Calculated properties

ScDy3Li4Se8 (R-3m, no. 166) by HSE06 hybrid DFT (remark: 4f levels left out) → computed energy gap 2.22 eV
ordered NaSr0.5Ca0.5Cl3 (R3, no. 146) by r2SCAN+rVV10 → computed energy gap 6.14 eV